Computed values

Formula & Space group & Case & Functional & Remark & Result & experiment \\
\hline
Ca6AlN5 & P63/mcm & - & r2SCAN & - & computed smallest direct gap 1.09 eV & - \\
Pmmn Ag$_{3}$Sn (100) on top of I4$_{1}$/a AgTcO$_{4}$ (101) & - & - & r2SCAN+rVV10 & - & shortest distance across the interface 2.34 Å; interface dipole -0.58 eV & - \\
HfTaNbC$_{3}$ & No. 156 & - & PET-MAD-S 1.6 (machine-learned potential) & - & atomic volume 11.6 Å³ per atom & - \\
W$_{2}$Pt$_{2}$C & No. 194 & - & r2SCAN & - & density 18.92 g cm⁻³; energy above the convex hull of competing phases 86 meV atom⁻¹; E$_{coh}$ per atom 7.18 eV/atom; DOS(E$_{F}$) 0.56 per eV per atom & - \\
CMo$_{2}$ & No. 164 & (10-10) plane strained biaxially by +1.5% & PBEsol & - & atomic volume 12.5 Å³ per atom & - \\
YCu$_{3}$S$_{3}$ & No. 162 & - & r2SCAN & - & wavenumber of the highest-lying longitudinal polar phonon 315 cm-1 & - \\
KH$_{4}$F$_{5}$ & No. 88 & - & r2SCAN & - & E_above_hull 0.0 meV atom⁻¹; E$_{coh}$ per atom 3.46 eV/atom; density 1.86 g cm⁻³ & density 1.7 g/cm³ (scheelite type, single crystal, X-ray density, single-crystal X-ray diffraction) \\
NiRuSe$_{4}$ & No. 14 & - & r2SCAN shifted to the HSE06 gap & - & refractive index at 589 nm at 36° to the c axis 4.54; real part of the refractive index for E ∥ b at 589 nm 4.78; refractive index at 589 nm in a direction 36° from the a axis 4.90 & - \\
LaRh2SnGe & P4/nmm & (101) surface, ending in La over RhSn & r2SCAN & - & surface energy γ 1.14 J m⁻² & - \\
zinc-blende BeS & No. 216 & (111) plane strained biaxially by -1.5% & HSE06 & - & electron band mass 0.35 m_0 & - \\
ScTa$_{2}$S$_{6}$ & No. 12 & - & r2SCAN+rVV10 & - & unscreened free-carrier plasma energy ħω_p 2.70 eV; minimum Drude plasma frequency over polarization directions 0.88 eV; lowest volume plasmon energy E$_{p}$ 20.75 eV; solar absorptance at zero transmittance 66 %; light transmittance τ$_{v}$ of a 10 nm layer 39 %; width of the hyperbolic region 0.60 eV & - \\
LaScC & Pmmn & (012) surface, ending in LaSc over C & r2SCAN+rVV10 & - & electron work function 3.09 eV & - \\
CaMnP2O7 (calcium manganese diphosphate) & P-1 & N_O center (site 7 of 7), 1 in 28 & PBEsol & doubtful & max. atomic spin moment m$_{s}$ 4.336 μ_B & - \\
infinite-layer LaNiO$_{2}$ & - & - & vdW-DF-cx & - & atomic volume 12.8 Å³ per atom & - \\
La$_{3}$Al$_{5}$O$_{12}$ & No. 230 & temperature: 300 K & r2SCAN & - & phonon thermal conductivity 8.0 W/m-K; isotopically pure κ$_{ph}$ 8.1 W/m-K; polycrystalline lattice thermal conductivity (100 nm grain size) 3.7 W/m-K; phonon thermal diffusivity 3.2 mm²/s; constant-volume heat capacity 2.52 MJ/(m³ K); heat-capacity-weighted phonon–phonon linewidth in per cent of frequency 1.4 & - \\
LaBN2 & P-1 & at 600 K & r2SCAN & - & lattice thermal conductivity along the a axis 2.0 W/m-K; κ$_{L}$ along b 1.8 W/m-K; lattice part of the thermal conductivity along c 2.4 W/m-K & - \\